{"formula": "Pt₂Nb₂Se₃STe₄", "case": "two-dimensional structure", "xc": "LDA", "remark": "doubtful: a reported test of magnetic order or of stability may not show what is said of it", "mixing energy relative to isostructural NbPtSe₂Te₂ and NbPtS₂Te₂ sheets [meV per atom]": -0.191}